DFT results

Ti<sub>4</sub>TaBi (space group P-1, No. 2) by r2SCAN -> cell volume V (Z = 2) 226.8 Å³
ZnGaCrO<sub>4</sub> (space group Imma, No. 74) by r²SCAN+U -> cell volume V (Z = 4) 289.2 Å³, volume per atom 10.33 Å³
Pt<sub>5</sub>Al (space group C2/m, No. 12) by PBEsol -> cell volume V (12 atoms) 177.3 Å³, volume per atom 14.77 Å³
aluminum niobate (space group F-43m, No. 216) by HSE06 -> cell volume V 561.3 Å³, number of formula units Z 4
BaLa<sub>2</sub>Ga<sub>2</sub>As<sub>4</sub> (space group P-1, No. 2) by r2SCAN -> cell volume V 1008 Å³, number of formula units Z 4, volume per atom 28.00 Å³
KAg<sub>2</sub>PS<sub>4</sub> (space group I-42m, No. 121) by HSE06 -> cell volume V 371.3 Å³, number of atoms in the cell 16, volume per atom 23.21 Å³
MnFeNi<sub>6</sub> (space group P4/mmm, No. 123) by MEAM (force field) -> cell volume V (Z = 1) 90.12 Å³
niobium arsenide (space group Fm-3m, No. 225) by PBE -> cell volume V 148.3 Å³, number of formula units Z 4